Computed values

[anisotropic Eliashberg theory in r2SCAN] Ba6Pd2Ag in P-31m: superconducting temperature by anisotropic Eliashberg theory in r2SCAN, with any correction for spin-orbit coupling = 0.0 K
[anisotropic Eliashberg theory in r2SCAN] Ti4Al5 in I4/mmm: superconducting temperature by anisotropic Eliashberg theory in r2SCAN, with any correction for spin-orbit coupling = 3.0 K
[anisotropic Eliashberg theory in r2SCAN] C54 TiGe2 in Fddd: superconducting temperature by anisotropic Eliashberg theory in r2SCAN, with any correction for spin-orbit coupling = 0.0 K
[anisotropic Eliashberg theory in r2SCAN] Y2GaP in Cmcm: superconducting temperature by anisotropic Eliashberg theory in r2SCAN, with any correction for spin-orbit coupling = 0.0 K